{"formula": "Mg3GaN", "sg": "Pm-3m, No. 221", "xc": "DFT-r2SCAN", "cell volume [Å³]": 77.25, "number of atoms in the cell": 5}
{"formula": "VGeH", "sg": "P-6m2", "xc": "MACE-MPA-0 (machine-learned potential)", "remark": "doubtful: it relaxed to a cell whose proportions differ from the given one's by over 8%", "cell volume (3 atoms) [Å³]": 31.67}
{"formula": "L10 CuNi", "xc": "MEAM (force field)", "cell volume (Z = 1) [Å³]": 22.70}
{"formula": "Ca2TiCoO6", "sg": "P4/mmm, No. 123", "xc": "DFT-PBEsol", "unit-cell volume [Å³]": 105.9, "number of atoms in the cell": 10}
{"formula": "Ti2BiS", "sg": "R3m, No. 160", "xc": "DFT-r2SCAN", "unit-cell volume (hexagonal axes) [Å³]": 222.7, "number of atoms in the cell": 12}
{"formula": "HfTi3C4", "sg": "Pm-3m", "xc": "DFT-PBEsol", "cell volume V [Å³]": 84.45, "number of formula units Z": 1}
{"formula": "HfTaC2", "sg": "I41/amd, No. 141", "xc": "DFT-r2SCAN", "cell volume V (Z = 4) [Å³]": 187.4}
{"formula": "PtAu", "sg": "R-3m, No. 166", "xc": "DFT-PBE", "unit-cell volume (hexagonal axes) [Å³]": 100.9, "number of formula units Z": 3}
{"formula": "C4H12Pb", "sg": "Pnma, No. 62", "xc": "r²SCAN+D3(BJ)", "volume of the conventional unit cell [Å³]": 679.7, "number of formula units Z": 4, "volume per atom [Å³]": 9.995}
{"formula": "LaBiIn2O6", "sg": "P-3m1, No. 164", "xc": "DFT-PBEsol", "cell volume V (10 atoms) [Å³]": 153.3, "volume per atom [Å³]": 15.33}
{"formula": "ScOBr", "sg": "Imma", "xc": "HSE06+D3(BJ)", "unit cell volume (12 atoms) [Å³]": 240.2}
{"formula": "CaGa2As2", "sg": "R-3m, No. 166", "xc": "DFT-r2SCAN", "unit cell volume (hexagonal axes) [Å³]": 343.8, "number of formula units Z": 3, "volume per atom [Å³]": 22.92}
{"formula": "Ga5N2SbAs2", "sg": "P1, No. 1", "xc": "DFT-PBEsol", "cell volume (10 atoms) [Å³]": 181.4}
{"formula": "Ni (nickel)", "sg": "Fm-3m, No. 225", "xc": "SCAN", "cell volume V (4 atoms) [Å³]": 41.38, "volume per atom [Å³]": 10.35}
{"formula": "NiSnO3 (nickel stannate)", "sg": "R-3, No. 148", "xc": "WC", "unit cell volume (hexagonal axes, Z = 6) [Å³]": 335.4}
{"formula": "PdPt3Ag", "sg": "C2/c, No. 15", "xc": "DFT-r2SCAN", "conventional cell volume [Å³]": 309.9, "number of atoms in the cell": 20}